Task: estimate the r2SCAN result for Pt3TiY2Ge4 in P-4m2, #115.
Answer: convex hull distance ΔE_hull 102 meV atom⁻¹, cohesive energy (E_coh) 5.48 eV atom⁻¹, total DOS at the Fermi energy 0.36 per eV per atom, unrenormalised electronic heat capacity coefficient 8.4 mJ/(mol K²), D_calc 9.84 g/cm3 and formation energy per atom including spin-orbit coupling -0.928 eV atom⁻¹